DFT results

Task: estimate the r2SCAN+rVV10 result for Sr2Ag4BiSb3 (P-4m2).
Answer: R at λ = 450 nm 45 %, R at λ = 550 nm 38 %, R at λ = 633 nm 36 % and R at λ = 650 nm 34 %

Task: estimate the r2SCAN result for ZrTi4Mn5 (P4/mmm).
Answer: R at λ = 450 nm 45 %, R at λ = 550 nm 43 %, R at λ = 633 nm 46 % and R at λ = 650 nm 47 %

Task: estimate the r2SCAN result for Zr3PdPt2In2Ga (Amm2).
Answer: R at λ = 450 nm 49 %, R at λ = 550 nm 56 %, R at λ = 633 nm 57 % and R at λ = 650 nm 56 %

Q: What does r2SCAN give for LuNi5 (P6/mmm)?
A: The R at λ = 450 nm is 60 %, the R at λ = 550 nm is 59 %, the R at λ = 633 nm is 61 % and the R at λ = 650 nm is 62 %.

Task: estimate the r2SCAN result for TaNbCrRu (F-43m).
Answer: R at λ = 450 nm 60 %, R at λ = 550 nm 64 %, R at λ = 633 nm 68 % and R at λ = 650 nm 69 %

Q: What does r2SCAN give for V8Ga (Fmmm)?
A: The R at λ = 450 nm is 53 %, the R at λ = 550 nm is 54 %, the R at λ = 633 nm is 57 % and the R at λ = 650 nm is 58 %.

Task: estimate the r2SCAN result for Heusler Fe2CrGa.
Answer: R at λ = 450 nm 55 %, R at λ = 550 nm 55 %, R at λ = 633 nm 57 % and R at λ = 650 nm 57 %

Q: What does r2SCAN give for D024 ZrPt3 (P63/mmc)?
A: The R at λ = 450 nm is 58 %, the R at λ = 550 nm is 56 %, the R at λ = 633 nm is 56 % and the R at λ = 650 nm is 56 %.

Task: estimate the r2SCAN result for VAs (P-6m2).
Answer: R at λ = 450 nm 45 %, R at λ = 550 nm 55 %, R at λ = 633 nm 49 % and R at λ = 650 nm 49 %

Q: What does r2SCAN give for NbCr3Ga2C2 (P3m1)?
A: The R at λ = 450 nm is 47 %, the R at λ = 550 nm is 52 %, the R at λ = 633 nm is 51 % and the R at λ = 650 nm is 50 %.

Task: estimate the r2SCAN result for PdAu5In2 (Pbam).
Answer: R at λ = 450 nm 53 %, R at λ = 550 nm 58 %, R at λ = 633 nm 61 % and R at λ = 650 nm 62 %

Q: What does r2SCAN give for TiIrSi (Pnma)?
A: The R at λ = 450 nm is 48 %, the R at λ = 550 nm is 50 %, the R at λ = 633 nm is 54 % and the R at λ = 650 nm is 54 %.

Task: estimate the r2SCAN result for HfZrNiAs (P21/m).
Answer: R at λ = 450 nm 42 %, R at λ = 550 nm 41 %, R at λ = 633 nm 46 % and R at λ = 650 nm 47 %

Task: estimate the r2SCAN+rVV10 result for LaBi3 (I4/mmm).
Answer: R at λ = 450 nm 58 %, R at λ = 550 nm 59 %, R at λ = 633 nm 66 % and R at λ = 650 nm 67 %

Task: estimate the r2SCAN result for Mg4Ir2InGe (P-6m2).
Answer: R at λ = 450 nm 43 %, R at λ = 550 nm 50 %, R at λ = 633 nm 57 % and R at λ = 650 nm 56 %

Q: What does r2SCAN give for RhAl6Si2 (P-62m)?
A: The R at λ = 450 nm is 70 %, the R at λ = 550 nm is 65 %, the R at λ = 633 nm is 63 % and the R at λ = 650 nm is 62 %.

Q: What does r2SCAN+rVV10 give for Ba2Ni2Ga (R-3m)?
A: The R at λ = 450 nm is 47 %, the R at λ = 550 nm is 47 %, the R at λ = 633 nm is 46 % and the R at λ = 650 nm is 45 %.

Task: estimate the r2SCAN result for Ni3Te2 (P21/m).
Answer: R at λ = 450 nm 37 %, R at λ = 550 nm 44 %, R at λ = 633 nm 55 % and R at λ = 650 nm 57 %

Task: estimate the r2SCAN result for PdPtGa (Pnma).
Answer: R at λ = 450 nm 52 %, R at λ = 550 nm 59 %, R at λ = 633 nm 61 % and R at λ = 650 nm 61 %

Q: What does r2SCAN give for Fe4Ni3 (I4/mmm)?
A: The R at λ = 450 nm is 56 %, the R at λ = 550 nm is 61 %, the R at λ = 633 nm is 60 % and the R at λ = 650 nm is 60 %.

Q: What does r2SCAN give for SrCoPdAl5 (Imm2)?
A: The R at λ = 450 nm is 50 %, the R at λ = 550 nm is 51 %, the R at λ = 633 nm is 51 % and the R at λ = 650 nm is 50 %.

Q: What does r2SCAN give for Y2TaPd9 (P4/mmm)?
A: The R at λ = 450 nm is 54 %, the R at λ = 550 nm is 58 %, the R at λ = 633 nm is 60 % and the R at λ = 650 nm is 60 %.